Computed values

ZnScGaO4 (P2/m); DFT (r2SCAN); unit cell volume (Z = 2) 158.2 Å³
K2MgZrMo4O16 (C2/m); r2SCAN+rVV10; conventional cell volume 805.9 Å³; number of formula units Z 2